Computed values

When CuAu II is calculated with r²SCAN, the E_hull is 0.0 meV/atom, the cohesive energy is 3.71 eV per atom, the density of states at the Fermi level is 0.26 per eV per atom, the band-structure Sommerfeld coefficient γ_band is 1.22 mJ/(mol K²), the density is 14.87 g/cm^3 and the ΔEf with SOC is -0.066 eV per atom. Measurements on CuAu (CuAu I, P4/mmm) find a formation enthalpy of -17.9 kJ/mol (298 K). Measurements on CuAu (tetra-auricupride, P4/mmm) find a density of 15.03 g/cm³. When orthorhombic ScCr2B4 in Immm, orthorhombic is calculated with r²SCAN, the E_hull is 76 meV/atom, the cohesive energy is 5.66 eV per atom, the density of states at the Fermi level is 0.28 per eV per atom, the band-structure Sommerfeld coefficient γ_band is 4.62 mJ/(mol K²) and the density is 4.85 g/cm^3. When monoclinic Sc2Ti in C2/m, monoclinic is calculated with r²SCAN, the E_hull is 64 meV/atom, the cohesive energy is 4.18 eV per atom, the density of states at the Fermi level is 0.65 per eV per atom, the band-structure Sommerfeld coefficient γ_band is 4.56 mJ/(mol K²) and the density is 3.41 g/cm^3. When orthorhombic Mg5Pd2Ag in Pbam, orthorhombic is calculated with r²SCAN, the E_hull is 41 meV/atom, the cohesive energy is 2.86 eV per atom, the density of states at the Fermi level is 0.32 per eV per atom, the band-structure Sommerfeld coefficient γ_band is 6.00 mJ/(mol K²) and the density is 5.23 g/cm^3.